Ag₂ZnScF₇ (space group Imm2, #44), electron transport / HSE06 with spin–orbit coupling / peak τ-scaled power factor σS²/τ at 300 K 3.2 ×10¹⁰ W/(m K² s) / peak τ-scaled power factor σS²/τ at 600 K 8.9 ×10¹⁰ W/(m K² s) / peak τ-scaled power factor σS²/τ at 900 K 16 ×10¹⁰ W/(m K² s)
Na₂PtF₆ (space group P321, #150), electron transport / HSE06 with spin–orbit coupling (remark: The electrons are so heavy that they may hop rather than move in bands, which the calculation assumes) / peak τ-scaled power factor σS²/τ at 300 K 3.6 ×10¹⁰ W/(m K² s) / peak τ-scaled power factor σS²/τ at 600 K 2.7 ×10¹⁰ W/(m K² s) / peak τ-scaled power factor σS²/τ at 900 K 2.0 ×10¹⁰ W/(m K² s)
Ba4YSbO8 (space group Cmmm), electrons / HSE06 with spin–orbit coupling / peak τ-scaled power factor σS²/τ at 300 K 3.1 ×10¹⁰ W/(m K² s) / peak τ-scaled power factor σS²/τ at 600 K 9.3 ×10¹⁰ W/(m K² s) / peak τ-scaled power factor σS²/τ at 900 K 18 ×10¹⁰ W/(m K² s)
DyPt3B (space group P4mm), electrons / r²SCAN with spin–orbit coupling (remark: The undoped crystal's own electrons and holes change the coefficient by 10 μV/K or more up to 10²¹ per cm³ at 300 K, up to 10²¹ at 600 K and up to 10²¹ at 900 K, and the second set's often at heavier doping and lower temperature too. Those values hang on the overlap, and on giving electrons and holes the same relaxation time. r2SCAN can close a real gap. In the DFT code and without spin-orbit coupling, HSE06 gives these bands no gap) / peak τ-scaled power factor σS²/τ at 300 K 0.31 ×10¹⁰ W/(m K² s) / peak τ-scaled power factor σS²/τ at 600 K 0.74 ×10¹⁰ W/(m K² s) / peak τ-scaled power factor σS²/τ at 900 K 0.90 ×10¹⁰ W/(m K² s)
Cs2AgBiCl6 double perovskite (space group Fm-3m), holes / HSE06 with spin–orbit coupling / peak τ-scaled power factor σS²/τ at 300 K 15 ×10¹⁰ W/(m K² s) / peak τ-scaled power factor σS²/τ at 600 K 36 ×10¹⁰ W/(m K² s) / peak τ-scaled power factor σS²/τ at 900 K 51 ×10¹⁰ W/(m K² s)
CaAs₂O₆ (space group P3̄1m, #162), electron transport / HSE06 with spin–orbit coupling / peak τ-scaled power factor σS²/τ at 300 K 2.8 ×10¹⁰ W/(m K² s) / peak τ-scaled power factor σS²/τ at 600 K 7.8 ×10¹⁰ W/(m K² s) / peak τ-scaled power factor σS²/τ at 900 K 14 ×10¹⁰ W/(m K² s)
RbSmSe₂ (space group R3̄m, #166), electron transport / r²SCAN with spin–orbit coupling / peak τ-scaled power factor σS²/τ at 300 K 12 ×10¹⁰ W/(m K² s) / peak τ-scaled power factor σS²/τ at 600 K 34 ×10¹⁰ W/(m K² s) / peak τ-scaled power factor σS²/τ at 900 K 60 ×10¹⁰ W/(m K² s)
Sr₂BiVO₆ (space group Cmc2₁, #36), holes / HSE06 with spin–orbit coupling / peak τ-scaled power factor σS²/τ at 300 K 8.9 ×10¹⁰ W/(m K² s) / peak τ-scaled power factor σS²/τ at 600 K 13 ×10¹⁰ W/(m K² s) / peak τ-scaled power factor σS²/τ at 900 K 17 ×10¹⁰ W/(m K² s)
ZnHfN₂ (space group I4̄2d, #122), holes / r²SCAN with spin–orbit coupling / peak τ-scaled power factor σS²/τ at 300 K 34 ×10¹⁰ W/(m K² s) / peak τ-scaled power factor σS²/τ at 600 K 53 ×10¹⁰ W/(m K² s) / peak τ-scaled power factor σS²/τ at 900 K 56 ×10¹⁰ W/(m K² s)
Sr₂CaMgSe₄ (space group P2/m, #10), electron transport / r²SCAN with spin–orbit coupling / maximum power factor per unit relaxation time (PF/τ) for Seebeck magnitudes ≥ 100 μV/K at 300 K 8.9 ×10¹⁰ W/(m K² s)
Mg2C (space group Fm-3m), holes / HSE06 with spin–orbit coupling / peak τ-scaled power factor σS²/τ at 300 K 40 ×10¹⁰ W/(m K² s) / peak τ-scaled power factor σS²/τ at 600 K 92 ×10¹⁰ W/(m K² s) / peak τ-scaled power factor σS²/τ at 900 K 140 ×10¹⁰ W/(m K² s)
NaSrAs (space group P6̄2m, #189), holes / r²SCAN with spin–orbit coupling / maximum power factor per unit relaxation time (PF/τ) for Seebeck magnitudes ≥ 100 μV/K at 300 K 3.7 ×10¹⁰ W/(m K² s)
Sr3As2 (space group Pnma), electrons / r²SCAN with spin–orbit coupling / peak τ-scaled power factor σS²/τ at 300 K 9.1 ×10¹⁰ W/(m K² s) / peak τ-scaled power factor σS²/τ at 600 K 20 ×10¹⁰ W/(m K² s) / peak τ-scaled power factor σS²/τ at 900 K 26 ×10¹⁰ W/(m K² s)
hilgardite-1A (Ca₂B₅O₉Cl·H₂O) (space group P1, #1), electron transport / HSE06 with spin–orbit coupling / peak τ-scaled power factor σS²/τ at 300 K 3.2 ×10¹⁰ W/(m K² s) / peak τ-scaled power factor σS²/τ at 600 K 8.5 ×10¹⁰ W/(m K² s) / peak τ-scaled power factor σS²/τ at 900 K 15 ×10¹⁰ W/(m K² s)
Sr₂GeS₄ (space group P2₁/m, #11), holes / HSE06 with spin–orbit coupling / peak τ-scaled power factor σS²/τ at 300 K 9.7 ×10¹⁰ W/(m K² s) / peak τ-scaled power factor σS²/τ at 600 K 20 ×10¹⁰ W/(m K² s) / peak τ-scaled power factor σS²/τ at 900 K 29 ×10¹⁰ W/(m K² s)
tetragonal Bi₄Ti₃O₁₂, electron transport / HSE06 with spin–orbit coupling / maximum power factor per unit relaxation time (PF/τ) for Seebeck magnitudes ≥ 100 μV/K at 300 K 3.0 ×10¹⁰ W/(m K² s) / maximum power factor per unit relaxation time (PF/τ) for Seebeck magnitudes ≥ 100 μV/K at 600 K 6.5 ×10¹⁰ W/(m K² s) / maximum power factor per unit relaxation time (PF/τ) for Seebeck magnitudes ≥ 100 μV/K at 900 K 23 ×10¹⁰ W/(m K² s)
Sr₄Mg₃F₁₄ (space group P6̄2m, #189), holes / HSE06 with spin–orbit coupling (remark: The holes are so heavy that they may hop rather than move in bands, which the calculation assumes) / peak τ-scaled power factor σS²/τ at 300 K 6.0 ×10¹⁰ W/(m K² s) / peak τ-scaled power factor σS²/τ at 600 K 7.3 ×10¹⁰ W/(m K² s) / peak τ-scaled power factor σS²/τ at 900 K 7.4 ×10¹⁰ W/(m K² s)
LiAlCl4 (space group P21/c), holes / HSE06 with spin–orbit coupling (remark: The holes are so heavy that they may hop rather than move in bands, which the calculation assumes) / peak τ-scaled power factor σS²/τ at 300 K 6.5 ×10¹⁰ W/(m K² s)
Ca₁₀(PO₄)₆Se (space group P3̄, #147), holes / r²SCAN with spin–orbit coupling (remark: The holes are so heavy that they may hop rather than move in bands, which the calculation assumes) / peak τ-scaled power factor σS²/τ at 300 K 1.6 ×10¹⁰ W/(m K² s) / peak τ-scaled power factor σS²/τ at 600 K 1.1 ×10¹⁰ W/(m K² s) / peak τ-scaled power factor σS²/τ at 900 K 0.89 ×10¹⁰ W/(m K² s)
Ca2Sb2O2Se3 (space group C2/m), holes / HSE06 with spin–orbit coupling / maximum power factor per unit relaxation time (PF/τ) for Seebeck magnitudes ≥ 100 μV/K at 300 K 3.7 ×10¹⁰ W/(m K² s) / maximum power factor per unit relaxation time (PF/τ) for Seebeck magnitudes ≥ 100 μV/K at 600 K 13 ×10¹⁰ W/(m K² s) / maximum power factor per unit relaxation time (PF/τ) for Seebeck magnitudes ≥ 100 μV/K at 900 K 37 ×10¹⁰ W/(m K² s)
omeiite (OsAs₂) (space group Pnnm, #58), holes / HSE06 with spin–orbit coupling / peak τ-scaled power factor σS²/τ at 300 K 16 ×10¹⁰ W/(m K² s) / peak τ-scaled power factor σS²/τ at 600 K 41 ×10¹⁰ W/(m K² s) / peak τ-scaled power factor σS²/τ at 900 K 66 ×10¹⁰ W/(m K² s)
Ag₂CdSnSe₃S (space group Cm, #8), holes / r²SCAN with spin–orbit coupling (remark: The undoped crystal's own electrons and holes change the coefficient by 10 μV/K or more up to 10¹⁹ per cm³ at 600 K and up to 10²⁰ at 900 K, and the second set's often at heavier doping and lower temperature too. Those values, of which some even have their sign reversed, hang on the gap, and on giving electrons and holes the same relaxation time. r2SCAN usually makes a gap too narrow. HSE06 gives these bands a gap of 0.81 eV) / maximum power factor per unit relaxation time (PF/τ) for Seebeck magnitudes ≥ 100 μV/K at 300 K 10 ×10¹⁰ W/(m K² s)
CaCd2P2 (space group P-3m1), electrons / r²SCAN with spin–orbit coupling / peak τ-scaled power factor σS²/τ at 300 K 16 ×10¹⁰ W/(m K² s) / peak τ-scaled power factor σS²/τ at 600 K 54 ×10¹⁰ W/(m K² s) / peak τ-scaled power factor σS²/τ at 900 K 95 ×10¹⁰ W/(m K² s)
Ba₃In₂O₅Te (space group P4/mmm, #123), holes / r²SCAN with spin–orbit coupling (remark: The undoped crystal's own electrons and holes change the coefficient by 10 μV/K or more up to 10¹⁹ per cm³ at 300 K, up to 10²⁰ at 600 K and up to 10²⁰ at 900 K, and the second set's often at heavier doping and lower temperature too. Those values, of which some even have their sign reversed, hang on the gap, and on giving electrons and holes the same relaxation time. r2SCAN usually makes a gap too narrow. HSE06 gives these bands a gap of 0.42 eV) / maximum power factor per unit relaxation time (PF/τ) for Seebeck magnitudes ≥ 100 μV/K at 300 K 3.8 ×10¹⁰ W/(m K² s)